{"formula": "Hf₃Zr₃GaBi₂", "sg": "#189", "xc": "r2SCAN", "unscreened Drude ħω_p [eV]": 1.98, "lowest principal unscreened plasma frequency [eV]": 1.37, "lowest bulk plasmon energy [eV]": 17.01, "percentage of solar radiation absorbed by an opaque slab [%]": 47, "daylight transmittance of a 10 nm film [%]": 27, "spectral width of the hyperbolic regime [eV]": 0.00}
{"formula": "Mg3InGa7", "sg": "Cmcm", "xc": "r2SCAN", "unscreened Drude ħω_p [eV]": 4.64, "lowest principal unscreened plasma frequency [eV]": 3.47, "lowest bulk plasmon energy [eV]": 13.07, "−ε_1/ε_2 at 633 nm": 0.63, "percentage of solar radiation absorbed by an opaque slab [%]": 24, "daylight transmittance of a 10 nm film [%]": 11}
{"formula": "BaMg6Au4", "sg": "P-6m2", "xc": "r2SCAN", "unscreened Drude ħω_p [eV]": 4.11, "lowest principal unscreened plasma frequency [eV]": 3.12, "lowest bulk plasmon energy [eV]": 8.17, "−ε_1/ε_2 at 633 nm": 0.69, "percentage of solar radiation absorbed by an opaque slab [%]": 27, "daylight transmittance of a 10 nm film [%]": 29}
{"formula": "MgTiPtCu", "sg": "#216", "xc": "r2SCAN", "unscreened Drude ħω_p [eV]": 4.09, "lowest bulk plasmon energy [eV]": 13.56, "−ε_1/ε_2 at 633 nm": 0.15, "percentage of solar radiation absorbed by an opaque slab [%]": 43, "daylight transmittance of a 10 nm film [%]": 28, "mean imaginary part of the interband dielectric function from 800 to 2500 nm": 34}
{"formula": "Sc₄MgCu", "sg": "#123", "xc": "r2SCAN", "unscreened Drude ħω_p [eV]": 3.05, "lowest principal unscreened plasma frequency [eV]": 2.36, "lowest bulk plasmon energy [eV]": 12.62, "−ε_1/ε_2 at 633 nm": 0.08, "percentage of solar radiation absorbed by an opaque slab [%]": 42, "daylight transmittance of a 10 nm film [%]": 29}
{"formula": "NbNiRhIr", "sg": "#47", "xc": "r2SCAN", "unscreened Drude ħω_p [eV]": 4.32, "lowest principal unscreened plasma frequency [eV]": 3.88, "lowest bulk plasmon energy [eV]": 9.26, "percentage of solar radiation absorbed by an opaque slab [%]": 37, "daylight transmittance of a 10 nm film [%]": 8, "spectral width of the hyperbolic regime [eV]": 0.00}
{"formula": "Ba2Mg6Ga3", "sg": "P-62m", "xc": "r2SCAN", "unscreened Drude ħω_p [eV]": 3.20, "lowest principal unscreened plasma frequency [eV]": 2.30, "lowest bulk plasmon energy [eV]": 10.50, "−ε_1/ε_2 at 633 nm": 0.25, "percentage of solar radiation absorbed by an opaque slab [%]": 40, "daylight transmittance of a 10 nm film [%]": 32}
{"formula": "Sc₄Pd₂In₅", "sg": "#10", "xc": "r2SCAN", "unscreened Drude ħω_p [eV]": 3.81, "lowest principal unscreened plasma frequency [eV]": 2.69, "lowest bulk plasmon energy [eV]": 12.39, "−ε_1/ε_2 at 633 nm": 0.27, "percentage of solar radiation absorbed by an opaque slab [%]": 39, "daylight transmittance of a 10 nm film [%]": 29}
{"formula": "MgHfZr2", "sg": "R3m", "xc": "r2SCAN", "unscreened Drude ħω_p [eV]": 3.97, "lowest principal unscreened plasma frequency [eV]": 2.41, "lowest bulk plasmon energy [eV]": 15.04, "−ε_1/ε_2 at 633 nm": 0.34, "percentage of solar radiation absorbed by an opaque slab [%]": 36, "daylight transmittance of a 10 nm film [%]": 26}
{"formula": "Y3IrPtAl2Sn2", "sg": "Amm2", "xc": "r2SCAN", "unscreened Drude ħω_p [eV]": 3.21, "lowest principal unscreened plasma frequency [eV]": 2.77, "lowest bulk plasmon energy [eV]": 14.69, "percentage of solar radiation absorbed by an opaque slab [%]": 50, "daylight transmittance of a 10 nm film [%]": 26, "spectral width of the hyperbolic regime [eV]": 0.00}
{"formula": "CoNi₂Pd", "sg": "#160", "xc": "r2SCAN", "unscreened Drude ħω_p [eV]": 6.45, "lowest principal unscreened plasma frequency [eV]": 5.22, "−ε_1/ε_2 at 633 nm": 0.71, "percentage of solar radiation absorbed by an opaque slab [%]": 26, "daylight transmittance of a 10 nm film [%]": 17, "spectral width of the hyperbolic regime [eV]": 0.00}
{"formula": "Ba2AuGa3Al4", "sg": "P-4m2", "xc": "r2SCAN", "unscreened Drude ħω_p [eV]": 4.00, "lowest principal unscreened plasma frequency [eV]": 2.38, "lowest bulk plasmon energy [eV]": 11.92, "percentage of solar radiation absorbed by an opaque slab [%]": 41, "daylight transmittance of a 10 nm film [%]": 18, "spectral width of the hyperbolic regime [eV]": 0.00}
{"formula": "Sr3Au2Al7", "sg": "R-3m", "xc": "r2SCAN", "unscreened Drude ħω_p [eV]": 4.55, "lowest principal unscreened plasma frequency [eV]": 3.79, "lowest bulk plasmon energy [eV]": 12.41, "−ε_1/ε_2 at 633 nm": 0.43, "percentage of solar radiation absorbed by an opaque slab [%]": 35, "daylight transmittance of a 10 nm film [%]": 25}
{"formula": "CaAg₂Sn₃", "sg": "#71", "xc": "r2SCAN", "unscreened Drude ħω_p [eV]": 4.65, "lowest principal unscreened plasma frequency [eV]": 3.44, "lowest bulk plasmon energy [eV]": 11.92, "−ε_1/ε_2 at 633 nm": 0.89, "percentage of solar radiation absorbed by an opaque slab [%]": 28, "daylight transmittance of a 10 nm film [%]": 26}
{"formula": "Sc₂NiAu", "sg": "#123", "xc": "r2SCAN", "unscreened Drude ħω_p [eV]": 6.36, "lowest bulk plasmon energy [eV]": 12.48, "−ε_1/ε_2 at 633 nm": 0.10, "percentage of solar radiation absorbed by an opaque slab [%]": 40, "daylight transmittance of a 10 nm film [%]": 50, "spectral width of the hyperbolic regime [eV]": 0.00}
{"formula": "Ti₂VSi₆", "sg": "#21", "xc": "r2SCAN", "unscreened Drude ħω_p [eV]": 4.17, "lowest principal unscreened plasma frequency [eV]": 3.79, "lowest bulk plasmon energy [eV]": 19.83, "percentage of solar radiation absorbed by an opaque slab [%]": 49, "daylight transmittance of a 10 nm film [%]": 24, "spectral width of the hyperbolic regime [eV]": 0.00}
{"formula": "YPdSn₃", "sg": "#65", "xc": "r2SCAN", "unscreened Drude ħω_p [eV]": 3.92, "lowest principal unscreened plasma frequency [eV]": 2.08, "lowest bulk plasmon energy [eV]": 12.94, "percentage of solar radiation absorbed by an opaque slab [%]": 41, "daylight transmittance of a 10 nm film [%]": 19, "spectral width of the hyperbolic regime [eV]": 0.00}
{"formula": "LaPd₂GeSi", "sg": "#107", "xc": "r2SCAN", "unscreened Drude ħω_p [eV]": 5.13, "lowest principal unscreened plasma frequency [eV]": 4.46, "lowest bulk plasmon energy [eV]": 14.19, "−ε_1/ε_2 at 633 nm": 0.24, "percentage of solar radiation absorbed by an opaque slab [%]": 43, "daylight transmittance of a 10 nm film [%]": 43}
{"formula": "Sc₄AuInC₂", "sg": "#187", "xc": "r2SCAN", "unscreened Drude ħω_p [eV]": 3.34, "lowest principal unscreened plasma frequency [eV]": 0.94, "lowest bulk plasmon energy [eV]": 12.68, "percentage of solar radiation absorbed by an opaque slab [%]": 50, "daylight transmittance of a 10 nm film [%]": 26, "spectral width of the hyperbolic regime [eV]": 0.00}
{"formula": "Ti₆Ir₅Cu", "sg": "#65", "xc": "r2SCAN", "unscreened Drude ħω_p [eV]": 4.19, "lowest principal unscreened plasma frequency [eV]": 3.68, "lowest bulk plasmon energy [eV]": 13.61, "percentage of solar radiation absorbed by an opaque slab [%]": 43, "daylight transmittance of a 10 nm film [%]": 21, "spectral width of the hyperbolic regime [eV]": 0.00}
{"formula": "ScNiBN", "sg": "#129", "xc": "r2SCAN", "unscreened Drude ħω_p [eV]": 4.67, "lowest principal unscreened plasma frequency [eV]": 4.47, "lowest bulk plasmon energy [eV]": 5.63, "percentage of solar radiation absorbed by an opaque slab [%]": 53, "daylight transmittance of a 10 nm film [%]": 43, "spectral width of the hyperbolic regime [eV]": 0.00}
{"formula": "Cu₁₅Zn", "sg": "#123", "xc": "r2SCAN", "unscreened Drude ħω_p [eV]": 8.54, "lowest principal unscreened plasma frequency [eV]": 8.44, "lowest bulk plasmon energy [eV]": 10.44, "−ε_1/ε_2 at 633 nm": 1.6, "percentage of solar radiation absorbed by an opaque slab [%]": 18, "daylight transmittance of a 10 nm film [%]": 41}
{"formula": "Y₃Rh₉Sn₃Ge₂", "sg": "#189", "xc": "r2SCAN", "unscreened Drude ħω_p [eV]": 2.44, "lowest principal unscreened plasma frequency [eV]": 1.52, "lowest bulk plasmon energy [eV]": 12.80, "−ε_1/ε_2 at 633 nm": 0.05, "percentage of solar radiation absorbed by an opaque slab [%]": 44, "daylight transmittance of a 10 nm film [%]": 26}
{"formula": "ordered Ba₀.₂₅Sr₀.₇₅Zn₂", "sg": "#156", "xc": "r2SCAN", "unscreened Drude ħω_p [eV]": 3.59, "lowest principal unscreened plasma frequency [eV]": 3.08, "lowest bulk plasmon energy [eV]": 10.59, "−ε_1/ε_2 at 633 nm": 0.20, "percentage of solar radiation absorbed by an opaque slab [%]": 35, "daylight transmittance of a 10 nm film [%]": 24}